formula, space group, case, theory, result
alpha-Bi2Te3, -, -, "AMSET without the carriers' screening of phonons (r²SCAN's bands fitted to HSE06's, with spin-orbit coupling)", Seebeck coefficient with 10¹⁹ holes per cm³ at 600 K by AMSET -16 μV/K; rate at which polar phonons scatter holes in the pure crystal at 600 K 117.7 per ps; share of polar phonons in the pure crystal's scattering of holes at 600 K 80 %
Cu4MgNb2Te8, C2, "temperature: 600, bands: hse06, carriers: holes, doping: 19", "AMSET without the carriers' screening of phonons (r²SCAN's bands fitted to HSE06's, with spin-orbit coupling)", Seebeck coefficient with 10¹⁹ holes per cm³ at 600 K by AMSET 443 μV/K; peak power factor with holes at 600 K by AMSET 12.1 μW/(cm K²); peak power factor with holes at 600 K by AMSET along the best axis 15.7 μW/(cm K²); ratio of the best axis's peak power factor with holes at 600 K by AMSET to the worst axis's at that doping 2.3; peak figure of merit with holes at 600 K for an assumed lattice 0.59